Simulation summary

compound; space group; case; theory; remark; result
alpha-magnesium orthogermanate; -; -; r2SCAN; -; "s11(0 K) 6.13 1/TPa; s22(0 K) 5.32 1/TPa; s33(0 K) 3.50 1/TPa; s12(0 K) -1.55 1/TPa; s13(0 K) -0.90 1/TPa; s23(0 K) -0.73 1/TPa"
Se2S; P1; -; r2SCAN+rVV10; -; "density-of-states mass of conduction electrons 0.89 m₀; NC (300 K) 2.1e+19 per cm³; energy separation to the next conduction band 0.23 eV; effective mass of holes 1.5 m₀; DOS effective mass m*_DOS (holes) 3.4 m₀; effective density of states in the valence band at room temperature 1.6e+20 per cm³"
Ca2RhIrGe2; Ibam; -; r2SCAN; -; "Ir–Ge nearest-neighbor distance 2.50 Å; Rh–Ge nearest-neighbor distance 2.52 Å; Ca–Rh nearest-neighbor distance 3.05 Å"
Ni2In-type dicobalt germanide; -; -; HSE12; -; lowest optical phonon frequency at Γ (imaginary shown as negative) 67.29 1/cm
B2 C1 In2 Ti4; R-3m, #166; -; r2SCAN; -; compression modulus 148 GPa
AgCuSe; Cm; -; HSE06; -; "calculated minimum direct energy gap 1.09 eV; calculated fundamental gap including spin–orbit effects 1.07 eV"
silver aluminium selenide (AgAlSe2); P212121, #19; temperature: 300; Boltzmann equation in r2SCAN+rVV10; -; "average κL at room temperature (BTE, r2SCAN) 0.34 W m⁻¹ K⁻¹; lattice thermal conductivity along the least conductive direction at room temperature (BTE, r2SCAN) 0.32 W m⁻¹ K⁻¹; anisotropy factor κ_lat(max)/κ_lat(min) at room temperature from the BTE with the r2SCAN meta-GGA 1.12; r2SCAN+vdW average phonon linewidth-to-frequency ratio at room temperature 7.0 %; off-diagonal share of the phonon thermal conductivity at room temperature (r2SCAN including dispersion interactions) 61 %"
Al2GeO5; Cmcm; -; PBEsol; -; "lowest optical phonon frequency at Γ (imaginary shown as negative) 154.5 1/cm; average high-frequency dielectric constant 3.411; n_avg (long-wavelength limit, mean over directions) 1.847"
Au6 Cu1 In1; Amm2, #38; -; r2SCAN; -; "average volume of copper atoms by Bader partitioning 12.0 Å3; average volume of gold atoms by Bader partitioning 18.6 Å3; average volume of indium atoms by Bader partitioning 15.2 Å3"
Np1 O6 W1; R-3, #148; -; r2SCAN+U; -; net magnetic moment μ 0.00 μB per atom
Ga3 Ir1 Rh2 Sc3; P-62m, #189; -; v2-sregTM; doubtful; density of electronic states g(E) within roughly 0.2 eV on either side of the Fermi level 0.616 states/eV per atom
La3SnO6; Cmc21; -; r2SCAN; -; formation energy from the elements -3.11 eV per atom
zeta′-Au5Sn; -; -; PBEsol; -; density of electronic states g(E) within roughly 0.4 eV on either side of the Fermi level 0.285 states/eV per atom
In2GaAlAs4; R3m; -; r2SCAN; -; V/N 25.6 A^3/atom
As1 Hg1 In1 Se1; R3m, #160; carbon substitutional on arsenic, defect formation energy minimized over growth conditions; r2SCAN+rVV10 with HSE06 band edges; -; midgap formation energy 3.59 eV
CsK2AsO4; I-42m; -1% uniaxial strain along [110]; HSE06; -; conduction-band effective mass 0.43 m₀